Simulation summary

Task: estimate the r2SCAN meta-GGA result for Ga2Te3 [I41md].
Answer: powder d_eff 7.47 pm/V, largest second-harmonic generation d coefficient for all-parallel polarisations 10.4 pm/V and Miller's ratio 0.031 pm/V

Q: What does r2SCAN meta-GGA give for Tb3GaO6 [Cmc21]?
A: The powder d_eff is 1.08 pm/V, the largest second-harmonic generation d coefficient for all-parallel polarisations is 1.87 pm/V and the Miller's ratio is 0.044 pm/V.

Q: What does r2SCAN meta-GGA give for LaSnSbO6 [P312]?
A: The powder d_eff is 0.17 pm/V, the largest second-harmonic generation d coefficient for all-parallel polarisations is 0.24 pm/V and the Miller's ratio is 0.009 pm/V.

Task: estimate the r2SCAN meta-GGA result for ordered AgGaTe1.5Se0.5 [C2].
Answer: powder d_eff 113 pm/V, largest second-harmonic generation d coefficient for all-parallel polarisations 165 pm/V and Miller's ratio 0.188 pm/V